Computed values

Experiment gives SiC (hexagonal, P63mc) a heat capacity of 26.7 J/(mol K) (298 K). At the r2SCAN level, 14H-SiC [#156] shows a heat capacity at constant volume (50 K) of 0.4 J/(mol K), a heat capacity at constant volume (100 K) of 4.2 J/(mol K), a heat capacity at constant volume (200 K) of 16.0 J/(mol K), a heat capacity at constant volume (298 K) of 26.4 J/(mol K), a heat capacity at constant volume (600 K) of 41.4 J/(mol K) and a heat capacity at constant volume (1000 K) of 46.6 J/(mol K).